DFT results

Task: estimate the PBE+U result for cubic PbHfO3.
Answer: unit cell volume 71.57 Å³ and number of atoms in the cell 5

Q: What does GGA-PBE give for CuCd2ZnO4 in #156?
A: The volume of the unit cell (Z = 1) is 115.1 Å³.

Q: What does PBE+U give for YRe2FeO8 in #13?
A: The unit cell volume is 294.5 Å³ and the number of atoms in the cell is 24.

Q: What does r2SCAN+rVV10 give for CsCrI3 in #15?
A: The conventional cell volume (20 atoms) is 775.2 Å³ and the volume per atom is 38.76 Å³.

Q: What does PBE+D3 give for Cd2STe in #160?
A: The unit-cell volume (hexagonal axes) is 353.7 Å³, the number of formula units Z is 3 and the volume per atom is 29.48 Å³.

Q: What does r2SCAN meta-GGA give for TlBi3O4Cl2 in #38?
A: The volume of the conventional unit cell (20 atoms) is 402.8 Å³.

Task: estimate the r2SCAN+rVV10 result for BaRhPdBi2 in #11.
Answer: volume of the unit cell (10 atoms) 252.7 Å³ and volume per atom 25.27 Å³

Task: estimate the DFT-LDA result for TiSnS4 in #164.
Answer: cell volume (Z = 1) 117.7 Å³ and volume per atom 19.62 Å³

Q: What does DFT-LDA give for ScZr3N4 in #65?
A: The unit cell volume (16 atoms) is 182.1 Å³ and the volume per atom is 11.38 Å³.

Task: estimate the DFT-LDA result for EuZnGeS4 in #70.
Answer: unit cell volume (Z = 32) 4639 Å³ and volume per atom 20.71 Å³

Task: estimate the r2SCAN meta-GGA result for Ti2ZnB2 in #47.
Answer: cell volume 112.0 Å³ and number of formula units Z 2

Q: What does MACE-MPA-0 (machine-learned potential) give for KBiZr2O6 in P4/mmm?
A: The unit cell volume is 146.2 Å³, the number of formula units Z is 1 and the volume per atom is 14.62 Å³.